* tetragonal TiGeSb (space group P4/nmm): PBEsol phonon-limited resistivity at 300 K along the best direction 16.07 μΩ cm, ratio of the highest to the lowest resistivity by direction 3.76, resistivity at 300 K of a square wire 8 nm wide 34.3 μΩ cm
* cubic Li2ZnGe (space group F-43m): PBEsol longitudinal speed of sound in a polycrystal 5.019 km/s, transverse speed of sound in a polycrystal 3.127 km/s, elastic Debye temperature 425.6 K